First-principles data

r2SCAN gives Ga4Zn3Mg4 in No. 10 a resistivity times mean free path along worst axis of 16.3 ×10⁻¹⁶ Ω m².
r2SCAN predicts that TiAuS2 in No. 166 has a resistivity times mean free path along worst axis of 18.4 ×10⁻¹⁶ Ω m².
r2SCAN gives PtSc in No. 63 a resistivity times mean free path along worst axis of 29.1 ×10⁻¹⁶ Ω m².
r2SCAN gives D019 Mn3Ge a resistivity times mean free path along worst axis of 17.2 ×10⁻¹⁶ Ω m² and a spin polarisation of current of -27 %.
r2SCAN gives Ga3Sc2Si2 in No. 12 a resistivity times mean free path along worst axis of 20.0 ×10⁻¹⁶ Ω m².
r2SCAN+rVV10 predicts that Sr6Pd2Cu in C2/m has a resistivity times mean free path along worst axis of 35.8 ×10⁻¹⁶ Ω m².
r2SCAN predicts that Pd6AuAl in P4/mmm has a resistivity times mean free path along worst axis of 9.13 ×10⁻¹⁶ Ω m².
r2SCAN predicts that AlZnLaGe2 in No. 156 has a resistivity times mean free path along worst axis of 97.7 ×10⁻¹⁶ Ω m².
r2SCAN predicts that RhEr2Si3 in No. 194 has a resistivity times mean free path along worst axis of 34.7 ×10⁻¹⁶ Ω m².
r2SCAN predicts that Pd3Sc2Si in No. 194 has a resistivity times mean free path along worst axis of 27.0 ×10⁻¹⁶ Ω m².
r2SCAN predicts that In4Ni2Y5 in No. 55 has a resistivity times mean free path along worst axis of 55.0 ×10⁻¹⁶ Ω m².
r2SCAN predicts that ZnPt3Ca2Ge4 in No. 115 has a resistivity times mean free path along worst axis of 21.7 ×10⁻¹⁶ Ω m².
r2SCAN predicts that SnAlTi2 in No. 123 has a resistivity times mean free path along worst axis of 16.6 ×10⁻¹⁶ Ω m².
r2SCAN gives AuNi3La2Si4 in No. 115 a resistivity times mean free path along worst axis of 26.2 ×10⁻¹⁶ Ω m².
r2SCAN predicts that Zn5Pt3Ba2 in No. 72 has a resistivity times mean free path along worst axis of 29.5 ×10⁻¹⁶ Ω m².
r2SCAN predicts that YLa2S3 in No. 164 has a resistivity times mean free path along worst axis of 13.4 ×10⁻¹⁶ Ω m².
r2SCAN predicts that AgVZr in No. 129 has a resistivity times mean free path along worst axis of 33.4 ×10⁻¹⁶ Ω m².
r2SCAN predicts that Sc2Ni3In5 in Cmc21 has a resistivity times mean free path along worst axis of 49.3 ×10⁻¹⁶ Ω m².
r2SCAN+rVV10 predicts that PtCoSe4 in No. 12 has a resistivity times mean free path along worst axis of 43.5 ×10⁻¹⁶ Ω m².
r2SCAN gives AlGa2Rh in No. 63 a resistivity times mean free path along worst axis of 20.3 ×10⁻¹⁶ Ω m².
r2SCAN gives Ni5SrAs3 in No. 63 a resistivity times mean free path along worst axis of 31.4 ×10⁻¹⁶ Ω m².
r2SCAN predicts that Sr2In3Sn in Cm has a resistivity times mean free path along worst axis of 40.5 ×10⁻¹⁶ Ω m².
r2SCAN predicts that Pd3HfSc in No. 12 has a resistivity times mean free path along worst axis of 24.3 ×10⁻¹⁶ Ω m².
r2SCAN gives ZnRhW in No. 129 a resistivity times mean free path along worst axis of 21.9 ×10⁻¹⁶ Ω m².
r2SCAN gives PbTl2Ca3 in No. 65 a resistivity times mean free path along worst axis of 17.5 ×10⁻¹⁶ Ω m².
r2SCAN gives Al4Pt3TiY2 in No. 115 a resistivity times mean free path along worst axis of 22.9 ×10⁻¹⁶ Ω m².
r2SCAN predicts that Cu3Pt4Pd2 in No. 156 has a resistivity times mean free path along worst axis of 14.7 ×10⁻¹⁶ Ω m².
r2SCAN predicts that PtV2N in No. 166 has a resistivity times mean free path along worst axis of 23.9 ×10⁻¹⁶ Ω m².
r2SCAN gives Zn4Cu5V in No. 123 a resistivity times mean free path along worst axis of 30.6 ×10⁻¹⁶ Ω m².
r2SCAN gives NbSi in Cmcm a resistivity times mean free path along worst axis of 14.1 ×10⁻¹⁶ Ω m².
r2SCAN predicts that Ir3RuTh2Si4 in No. 115 has a resistivity times mean free path along worst axis of 93.0 ×10⁻¹⁶ Ω m².
r2SCAN predicts that V6PtAl5 in Immm has a resistivity times mean free path along worst axis of 40.1 ×10⁻¹⁶ Ω m².